formula & symmetry & system & theory & result \\
\hline
orthorhombic In4AuSb2As3 & Imm2, No. 44 & - & LDA & near-Fermi-level density of states (DOS, window half-width ≈ 0.4 eV) 0.409 states/eV per atom \\
rhombohedral Sc2SbSe & R-3m, No. 166 & substitutional Ta impurity at the Sc site (Ta_Sc), 1 of 14 replaced & HSE06 & near-Fermi-level density of states (DOS, window half-width ≈ 0.4 eV) 0.293 states/eV per atom \\
Mg3PdAu5Zn3 & Imm2 & +1.5% uniaxial strain along [100], other dimensions held & PBEsol & near-Fermi-level density of states (DOS, window half-width ≈ 0.4 eV) 0.263 states/eV per atom; strain-induced change in total energy 2.076 meV per atom; applied uniaxial stress (σ > 0 for tension) 2.590 GPa \\
Fe5Co3B4 & Cm & - & r2SCAN & near-Fermi-level density of states (DOS, window half-width ≈ 0.4 eV) 0.520 states/eV per atom; near-E_F spin polarization -52.32 %; maximum site-projected spin moment 2.667 μB \\
monoclinic ordered Ge0.5Si6.5C & Cm, No. 8 & - & GFN1-xTB (tight binding) & near-Fermi-level density of states (DOS, window half-width ≈ 0.4 eV) 0.186 states/eV per atom \\
trigonal TiTa5Al2C4 & P3m1, No. 156 & - & r2SCAN+rVV10 & near-Fermi-level density of states (DOS, window half-width ≈ 0.4 eV) 0.269 states/eV per atom \\
CaMgY2 & P4mm & Zr substituting for Ca, 1 in 8 & HSE06 & near-Fermi-level density of states (DOS, window half-width ≈ 0.4 eV) 1.053 states/eV per atom \\
orthorhombic MoWTl2O8 & Pmmm, No. 47 & - & PBEsol & near-Fermi-level density of states (DOS, window half-width ≈ 0.4 eV) 0.290 states/eV per atom; total energy with respect to the Immm-ordered phase 8.004 meV per atom \\
cubic Pd2Al3Sn & Pn-3m, No. 224 & - & PBEsol & near-Fermi-level density of states (DOS, window half-width ≈ 0.4 eV) 0.350 states/eV per atom; shear modulus (VRH average) 40.28 GPa; isotropic Young's modulus in the Voigt–Reuss–Hill (VRH) scheme 108.4 GPa; ω_max(Γ) of the simulation cell 273.0 1/cm; ν_H 0.345; longitudinal sound speed in the polycrystalline material 5.215 km/s \\
monoclinic Sc6As2PSe3 & C2/m, No. 12 & uniaxially strained by +2.4% along [100], zero transverse strain & PBEsol & near-Fermi-level density of states (DOS, window half-width ≈ 0.4 eV) 0.406 states/eV per atom; strain-induced change in total energy 6.153 meV per atom; applied uniaxial stress (σ > 0 for tension) 4.108 GPa \\
trigonal ScHf3Al8 & P3m1, No. 156 & - & r2SCAN+rVV10+SOC & near-Fermi-level density of states (DOS, window half-width ≈ 0.4 eV) 0.379 states/eV per atom \\
orthorhombic Au4In3Sb & Pmm2, No. 25 & substitutional Hg impurity at the Au site (Hg_Au) (next to 2 Au, 3 In and 4 Sb), with 6.25% mercury & N12 & near-Fermi-level density of states (DOS, window half-width ≈ 0.4 eV) 0.345 states/eV per atom \\
trigonal Pd9AuSn2 & P-3m1, No. 164 & - & r2SCAN & near-Fermi-level density of states (DOS, window half-width ≈ 0.4 eV) 0.461 states/eV per atom \\
tetragonal MgPd7As2Te2 & I4/mmm, No. 139 & - & TM & near-Fermi-level density of states (DOS, window half-width ≈ 0.4 eV) 0.414 states/eV per atom \\
orthorhombic arsenic monosulfide & Cmc21, No. 36 & at 4.5 gigapascals & rev-vdW-DF2 & near-Fermi-level density of states (DOS, window half-width ≈ 0.4 eV) 0.333 states/eV per atom; enthalpy relative to the C2/c phase 134.4 meV per atom \\
orthorhombic La3Ru & Pnma, No. 62 & - & HSE06 & near-Fermi-level density of states (DOS, window half-width ≈ 0.4 eV) 0.865 states/eV per atom \\